Compound, Space group, Method, Result
kröhnkite-type Na₂Cd(SO₄)₂·2H₂O, -, DFT-r2SCAN, average net Bader charge per Na atom 0.91 e; average net Bader charge per Cd atom 1.45 e; average net Bader charge per H atom 0.65 e; average net Bader charge per S atom 4.07 e; average net Bader charge per O atom -1.40 e
DyPtP, No. 187, DFT-r2SCAN, average net Bader charge per Dy atom 1.79 e; average net Bader charge per Pt atom -1.11 e; average net Bader charge per P atom -0.68 e